We ran hybrid DFT (HSE06) on Ca2OTe (space group I-42d) and found that its lowest optical phonon at the zone centre (negative if imaginary) is 68.74 cm⁻¹.
When monoclinic Ba3Mg2As4 (barium magnesium arsenide) (space group C2/m) is calculated with DFT-PBEsol, the shear modulus (Hill average) is 27.25 GPa, the Young's modulus (Hill average) is 67.54 GPa, the Poisson's ratio (Hill average) is 0.239, the longitudinal speed of sound in a polycrystal is 4.031 km/s, the transverse speed of sound in a polycrystal is 2.361 km/s and the elastic Debye temperature is 254.6 K.
When Fm-3m TbAs(100) on P63/mmc InGaO3(11-20) is calculated with r2SCAN+rVV10 (remark: this method failed a lab check: work of separation), the work of separation is 2.34 J/m².
When tetragonal In2PAs (space group P-4m2) is calculated with DFT-PBEsol (remark: doubtful: the gap is so narrow that the bands may be crossed or inverted), the calculated smallest direct gap is 0.056 eV.
When SnBr2I2 (space group C2/c) is calculated with r2SCAN0, the calculated band gap is 3.98 eV.
We ran DFT (r2SCAN) on orthorhombic Zr-Mn-Ir compound Zr3MnIr2 (space group Cmmm) and found that its states at the Fermi level per eV per atom of its element (Zr 4d) is 0.78, its states at the Fermi level per eV per atom of its element (Mn 3d) is 0.86 and its states at the Fermi level per eV per atom of its element (Ir 5d) is 0.54.
When tetragonal Ca2Cr2O5 (calcium chromium oxide) (space group P4/mmm) is calculated with DFT-PBEsol (remark: not the ground state), the density of states within about 0.2 eV of the Fermi level is 0.599 states/eV per atom, the spin polarisation near the Fermi level is 85.91 %, the shear modulus (Hill average) is 55.15 GPa, the Young's modulus (Hill average) is 145.8 GPa, the elastic constant C11 is 248.8 GPa and the elastic constant C12 is 189.6 GPa.
We ran DFT (r2SCAN) on TiCrMn2 (space group P4/mmm) and found that its states at the Fermi level is 0.65 per eV per atom.